First-principles data

PET-OMat-S (machine-learned potential) run on MgHgS2 (P-4m2) finished: conventional cell volume = 99.66 Å³, number of formula units Z = 1